{"compound": "Hf6Mg2CN7", "space_group": "Fm-3m", "method": "r2SCAN", "energy width ΔE of the transparent range above the lowest plasmon resonance [eV]": 0.00, "width of the spectral range with hyperbolic behavior [eV]": 0.00, "C* value in CIELAB colour space": 53, "perceptual lightness L*": 62, "a* (CIE 1976 L*a*b*)": 5, "colour coordinate b*": 53}
{"compound": "SnHgEr", "space_group": "P63mc", "method": "r2SCAN", "ΔE_f [eV atom⁻¹]": -0.45}
{"compound": "Sr4BiSbO", "space_group": "I4mm", "method": "r2SCAN and r2SCAN+rVV10", "highest linear electro-optical (Pockels) coefficient [pm/V]": 2.03, "maximum n³r [pm/V]": 44.0, "max. EO figure of merit n³r/ε_r (ε_r parallel to the field) [pm/V]": 2.47}
{"compound": "ordered In0.5Ga0.5As0.5P0.5", "space_group": "P-4m2", "system": "-0.75% [001] uniaxial strain", "method": "r2SCAN+D3(BJ)-ATM", "strain-induced change in total energy [meV/atom]": 0.309, "uniaxial stress σ (positive in tension) [GPa]": -0.549}